DFT results

Compound	Space group	Method	Unit cell volume (hexagonal axes) [Å³]	Number of formula units Z
TaCr2C2	#166	MACE-MPA-0 (machine-learned potential)	155.0	3